First-principles data

Q: What does r²SCAN give for Cr2RuSe4 (P-1)?
A: The cell volume V is 289.5 Å³ and the number of atoms in the cell is 14.

Task: estimate the SevenNet-l3i5 (machine-learned potential) result for Mg2Zn6SeSTe6 (Cm).
Answer: cell volume V 912.8 Å³ and number of formula units Z 2

Task: estimate the HSEsol result for AuNb<sub>2</sub>Ta<sub>3</sub> (Cmmm, no. 65).
Answer: cell volume V 207.3 Å³, number of atoms in the cell 12 and volume per atom 17.27 Å³

Task: estimate the SevenNet-0 (machine-learned potential) result for F<sub>6</sub>LiPtRb (P312, no. 149).
Answer: cell volume V (Z = 1) 153.5 Å³ and volume per atom 17.06 Å³

Task: estimate the r²SCAN result for B1 InN.
Answer: cell volume V 101.4 Å³ and number of atoms in the cell 8

Task: estimate the LDA result for CoMgMn<sub>2</sub> (F-43m, no. 216) (remark: doubtful).
Answer: cell volume V (Z = 4) 184.2 Å³ and volume per atom 11.51 Å³

Q: What does PBEsol give for Ag<sub>2</sub>CuRbSe<sub>2</sub> (C2/m, no. 12)?
A: The cell volume V is 344.1 Å³, the number of atoms in the cell is 12 and the volume per atom is 28.67 Å³.

Q: What does PBEsol give for Pd4Si3Ge (Pm)?
A: The cell volume V is 118.8 Å³ and the number of formula units Z is 1.

Task: estimate the r²SCAN+D3(BJ) result for ordered InP<sub>0.5</sub>As<sub>0.5</sub> (P-4m2, no. 115).
Answer: cell volume V 106.8 Å³ and number of atoms in the cell 4

Q: What does PET-OMat-S (machine-learned potential) give for CaMgYZn (P4mm, no. 99) (remark: doubtful: it relaxed to a cell whose proportions differ from the given one's by over 8%)?
A: The cell volume V (Z = 1) is 106.0 Å³.

Task: estimate the r²SCAN result for ordered KAlSe<sub>1.5</sub>S<sub>0.5</sub> (Pm, no. 6).
Answer: cell volume V (8 atoms) 253.7 Å³

Task: estimate the r²SCANh result for In<sub>3</sub>O<sub>6</sub>V (R-3, no. 148).
Answer: cell volume V (hexagonal axes) 736.2 Å³ and number of atoms in the cell 60